Simulation summary

SCAN+rVV10 run on Ca2RhPt3 [R-3m] finished: volume of the unit cell (hexagonal axes, 18 atoms) = 318.1 Å³
PBEsol run on ZnTe (zinc telluride) [P6_422] finished: cell volume = 150.7 Å³, number of formula units Z = 3
MACE-MPA-0 (machine-learned potential) run on PbCdS2O6 [Pm] finished: unit cell volume (10 atoms) = 147.8 Å³
SevenNet-0 (machine-learned potential) run on Na2AgCuO4 [Amm2] finished: unit cell volume = 239.2 Å³, number of atoms in the cell = 16
MACE-MPA-0 (machine-learned potential) run on HfZrTi2S8 [Pm] finished: volume of the unit cell (12 atoms) = 231.4 Å³
r2SCAN+rVV10 run on WOSe2 [P4/nbm] finished: volume of the unit cell = 443.2 Å³, number of formula units Z = 4
r2SCAN+rVV10 run on HfSiN2 [P4/mmm] finished: volume of the unit cell (4 atoms) = 43.99 Å³
MACE-MPA-0 (machine-learned potential) run on CoNi3Cu3 [I4mm] finished: unit cell volume = 159.4 Å³, number of formula units Z = 2
optB86b-vdW run on In4Te2SeS [P3m1] finished: conventional cell volume = 254.3 Å³, number of formula units Z = 1
PBEsol run on Mo6PtNi2 [P-3m1] finished: unit cell volume = 129.2 Å³, number of formula units Z = 1
r2SCAN run on ScZrSi3 [Pmmn] finished: unit cell volume = 172.6 Å³, number of atoms in the cell = 10, volume per atom = 17.26 Å³
LDA run on YScGa2N4 [I-4m2] finished: cell volume (16 atoms) = 177.7 Å³
r2SCAN+D4 run on SbAsBi6 [R3m] finished: unit cell volume (hexagonal axes, 24 atoms) = 816.2 Å³
r2SCAN run on K2Na4PI3 [P-3m1] finished: unit cell volume = 364.0 Å³, number of formula units Z = 1
r2SCAN run on α-boron [R-3m] finished: cell volume V (hexagonal axes, 36 atoms) = 259.1 Å³, volume per atom = 7.199 Å³
r2SCAN+rVV10 run on Ag2GaBS4 [I-4] finished: unit-cell volume (Z = 2) = 296.5 Å³, volume per atom = 18.53 Å³